Simulation summary

* N4 Sn3 (I-43d, No. 220): DFT (PBE) cell volume 427.8 Å³, number of atoms in the cell 28
* Ir1 Mg1 Zn1 (Amm2, No. 38): DFT (PBEsol) cell volume (Z = 4) 174.1 Å³
* L21 Ni2ZrAl: r2SCAN meta-GGA cell volume 224.8 Å³, number of formula units Z 4
* F6 Hg1 Rh1 Tl1 (P312, No. 149): r2SCAN meta-GGA cell volume (Z = 1) 165.4 Å³
* Ir3 Pb1 Sn2 (R32, No. 155): r²SCAN+SOC cell volume (hexagonal axes, 36 atoms) 719.0 Å³
* Ag5CuSn2 (Pm): DFT (PBEsol) cell volume (Z = 1) 139.9 Å³
* C1 Si3 (P-4m2, No. 115): r2SCAN meta-GGA cell volume (Z = 1) 58.80 Å³
* Ag2 Ge1 Se4 Zn1 (C2, No. 5): DFT (PBEsol) cell volume (Z = 2) 387.3 Å³